DFT results

| Compound | Symmetry | Method | Result |
|---|---|---|---|
| BaRh$_6$SiAs$_3$ | P$\bar{6}$m2 | r2SCAN | unit cell volume (11 atoms) 174.8 Å³ |
| HfOS | P3m1 | r2SCAN+D4 | unit cell volume (3 atoms) 51.45 Å³; volume per atom 17.15 Å³ |
| ScPdZnAl | F-43m | r2SCAN | unit cell volume 255.4 Å³; number of formula units Z 4 |
| Li$_2$Er$_3$Rh$_5$ | R$\bar{3}$m | r2SCAN | unit cell volume (hexagonal axes, 30 atoms) 501.6 Å³ |
| Mg$_3$ZnSe$_4$ | I$\bar{4}$2m | r2SCAN | unit cell volume 406.2 Å³; number of atoms in the cell 16; volume per atom 25.39 Å³ |
| bcc Sn | - | GFN1-xTB (tight binding) | unit cell volume (2 atoms) 39.36 Å³; volume per atom 19.68 Å³ |
| KTlI2 | R3m | MACE-MPA-0 (machine-learned potential) | unit cell volume (hexagonal axes, Z = 3) 558.3 Å³ |
| Ac2AsSe | P4/mmm | r2SCAN | unit cell volume (Z = 1) 129.6 Å³ |
| Mg4B6O13 | I-43m | r2SCAN | unit cell volume 418.6 Å³; number of atoms in the cell 46 |
| NiAs-type AlAs | - | optB88-vdW | unit cell volume 76.77 Å³; number of atoms in the cell 4 |
| CdHgS$_2$ | R$\bar{3}$m | AM05 | unit cell volume (hexagonal axes) 243.0 Å³; number of atoms in the cell 12 |
| SnOHCl | Pmm2 | PBE | unit cell volume (Z = 1) 72.79 Å³; volume per atom 18.20 Å³ |
| VAl | Cmmm | WC | unit cell volume 55.39 Å³; number of formula units Z 2 |
| Cs$_3$LaBr$_6$ | Fm$\bar{3}$m | PBEsol | unit cell volume (40 atoms) 1940 Å³ |
| Hf$_2$W$_7$ | P$\bar{3}$m1 | r2SCAN | unit cell volume (Z = 1) 150.9 Å³ |
| Sr3CaB8O16 | Pba2 | r2SCAN | unit cell volume 668.6 Å³; number of formula units Z 2 |